Task: estimate the r2SCAN meta-GGA result for SnP2O6 in Cc.
Answer: shortest P–O bond length 1.48 Å and shortest Sn–O bond length 2.15 Å